Formula & Space group & Case & Theory & Result \\
\hline
SrLaCuTe$_3$ & Pnma & - & r2SCAN+rVV10 & m*$_{DOS}$ (electrons) 0.70 m_0; conduction-band effective DOS at 300 K 1.5e+19 cm^-3; ΔE to next CB 0.23 eV; effective mass (holes) 0.96 m_0; hole density-of-states effective mass 1.2 m_0; valence-band effective DOS at 300 K 3.1e+19 cm^-3 \\
Ca$_4$MgSe$_5$ & R$\bar{3}$m & conduction-band electrons & r2SCAN with spin–orbit coupling & S at carrier concentration 1e+18 cm⁻³ and T = 300 K -505 μV/K; S at carrier concentration 1e+19 cm⁻³ and T = 300 K -309 μV/K; S at carrier concentration 1e+20 cm⁻³ and T = 300 K -131 μV/K; S at carrier concentration 1e+21 cm⁻³ and T = 300 K -26 μV/K \\